We ran DFT-r2SCAN on Mg4Rh2SnGe (P-6m2) and found that its energy above the convex hull is 28 meV/atom, its cohesive energy is 3.58 eV/atom, its density of states at the Fermi energy is 0.29 per eV per atom, its bare Sommerfeld coefficient is 5.44 mJ/(mol K²), its D_calc is 5.61 g cm⁻³ and its spin-orbit-corrected formation energy per atom is -0.471 eV/atom.
We ran DFT-r2SCAN on CoPt5 (Cmmm) and found that its energy above the convex hull is 0.0 meV/atom, its cohesive energy is 5.63 eV/atom, its density of states at the Fermi energy is 0.97 per eV per atom, its bare Sommerfeld coefficient is 13.68 mJ/(mol K²), its D_calc is 19.38 g cm⁻³ and its spin-orbit-corrected formation energy per atom is -0.077 eV/atom.
We ran r2SCAN, harmonic, at constant volume on PaTiTc2 (Fm-3m) and found that its r2SCAN harmonic phonon heat capacity at 298 K is 95.6 J/(mol K).
When TiTa3C4 (Pm-3m) is calculated with DFT-r2SCAN, the equilibrium volume at 300 K is 10.98 Å3/atom, the theoretical density at a temperature of 300 K is 12.07 g cm⁻³, the static bulk modulus B_0 is 322 GPa, the volumetric elastic modulus at 0 K is 316 GPa, the volumetric elastic modulus at 300 K is 313 GPa and the C_p(300 K) is 149.6 J/(mol K).
When BaAg6P2 (P4/mmm) is calculated with DFT-r2SCAN, the energy above the convex hull is 59 meV/atom, the cohesive energy is 3.17 eV/atom, the density of states at the Fermi energy is 0.24 per eV per atom, the bare Sommerfeld coefficient is 5.04 mJ/(mol K²) and the D_calc is 7.72 g cm⁻³.
We ran PBEsol+DMFT on BaAu3Ni2 (P6/mmm) and found that its linear specific heat coefficient γ is 20.154 mJ/(mol K²).
We ran DFT-r2SCAN on Ca4RhGa (C2/c) and found that its energy above the convex hull is 29 meV/atom, its cohesive energy is 3.15 eV/atom, its density of states at the Fermi energy is 0.37 per eV per atom, its bare Sommerfeld coefficient is 5.28 mJ/(mol K²) and its D_calc is 3.22 g cm⁻³.
When a (010)-oriented TiAl5 surface (C2/m) (film thickness 12.8 Å) is calculated with PBEsol+DMFT, the linear specific heat coefficient γ is 8.688 mJ/(mol K²).
We ran PBEsol+DMFT on NbRh2Zn (Fmmm) and found that its linear specific heat coefficient γ is 3.700 mJ/(mol K²).
When Ca4Ni (Pm-3m) is calculated with PBEsol+DMFT, the linear specific heat coefficient γ is 8.785 mJ/(mol K²).
When Ca3Pd4Al4 (I-43m) is calculated with DFT-r2SCAN, the energy above the convex hull is 73 meV/atom, the cohesive energy is 4.09 eV/atom, the density of states at the Fermi energy is 0.49 per eV per atom, the bare Sommerfeld coefficient is 12.8 mJ/(mol K²) and the D_calc is 4.72 g cm⁻³.
When manganese disilicide (MnSi2) (P6_422) is calculated with PBEsol+DMFT, the linear specific heat coefficient γ is 12.759 mJ/(mol K²).